Al3DySrO7 (Cmm2) / r2SCAN shifted to the HSE06 gap / long-wavelength refractive index 1.71 / high-frequency dielectric constant 2.93 / index of refraction n for 589 nm light 1.73 / long-wavelength birefringence 0.024 / optical birefringence at 589 nm 0.025 / Abbe number 57